{"formula": "tetragonal magnesium fluoride (100) on top of rhombohedral zinc carbonate (10-14)", "xc": "r²SCAN+rVV10 with HSE06 band edges", "VBM of the film relative to the substrate [eV]": -2.97, "CBM of the film relative to the substrate [eV]": 0.82}
{"formula": "tetragonal strontium hafnium oxide (Sr4Hf3O10)", "sg": "I4/mmm", "xc": "DD-r²SCANH with spin-orbit coupling", "difference between the lowest direct and fundamental band gaps (E_dir − Eg) in DD-r2SCANH [eV]": 0.16}
{"formula": "tetragonal Y-Mo-Sn compound YMoSn", "sg": "P4/nmm", "xc": "r2SCAN", "density of states within about 0.2 eV of the Fermi energy [states/eV per atom]": 0.978}
{"formula": "rhombohedral Ti-Nb-Sn compound TiNbSn2", "sg": "R-3m", "xc": "r2SCAN", "D_calc [g/cm³]": 7.79, "formation energy with respect to competing phases [meV per atom]": 14, "crystal binding energy relative to isolated atoms [eV/atom]": 4.66, "DOS at the Fermi level [per eV per atom]": 0.55}